DFT results

With r2SCAN with HSE06 band edges, we obtain for Fe on Mg's site in Mg4Sb2O9 in P-3c1 (site 4d at 1/3 2/3 0.31) a 300 K emission peak width (FWHM) for capture of a VBM hole by the 0 charge state of 0.64 eV.
Calculations on F on Se's site in SiSeS in Cmmm with r2SCAN+rVV10 with HSE06 band edges yield an emission bandwidth at room temperature for electron capture by a center of charge +1 of 0.49 eV.
Calculations on S vacancy in Lu5GaS9 in P-1 (site 2i at 0.09 0.98 0.81) with r2SCAN with HSE06 band edges (remark: further charges may be stable) yield a 300 K emission peak width (FWHM) for capture of a VBM hole by the +1 charge state of 0.46 eV.
Calculations on a substitutional fluorine impurity at the oxygen site in TaVO5 in P21/c, No. 14 (crystallographic site 4e, x/a = 0.01, y/b = 0.52, z/c = 0.26) with r2SCAN with HSE06 band edges (remark: further charges may be stable) yield a 300 K emission peak width (FWHM) for capture of a VBM hole by the 0 charge state of 0.69 eV.
With r2SCAN with HSE06 band edges, we obtain for a strontium self-interstitial in SrV2O6 (strontium metavanadate) in C2/m, No. 12 (remark: further charges may be stable; The perfect crystal gains by a distortion that a defect or a carrier set off in another calculation, so it is probably unstable at 0 K, and these numbers are for the undistorted form) a 300 K emission peak width (FWHM) for capture of a VBM hole by the +1 charge state of 0.64 eV.
With r2SCAN with HSE06 band edges, we obtain for scandium on the tantalum site in wolframite-type scandium tantalate (remark: further charges may be stable) an emission bandwidth at room temperature for electron capture by a center of charge -1 of 0.68 eV.
Calculations on N on O's site in X2-Y2SiO5 in C2/c (site 8f at 0.09 0.5 0.14) with r2SCAN with HSE06 band edges yield an emission bandwidth at room temperature for electron capture by a center of charge 0 of 0.75 eV.
Calculations on As on Si's site in beta-Y2Si2O7 in C2/m with r2SCAN with HSE06 band edges yield a 300 K emission peak width (FWHM) for capture of a VBM hole by the -1 charge state of 0.79 eV.
Calculations on a sulfur vacancy in KTbS2 in R-3m, No. 166 with r2SCAN+rVV10 with HSE06 band edges (remark: further charges may be stable) yield a 300 K emission peak width (FWHM) for capture of a VBM hole by the +1 charge state of 0.49 eV.
With r2SCAN with HSE06 band edges, we obtain for a substitutional chromium impurity at the beryllium site in chalcopyrite BeSiAs2 an emission bandwidth at room temperature for electron capture by a center of charge +1 of 0.19 eV.
With r2SCAN with HSE06 band edges, we obtain for Ce on Ga's site in zinc-blende GaAs in F-43m an emission bandwidth at room temperature for electron capture by a center of charge +1 of 0.27 eV.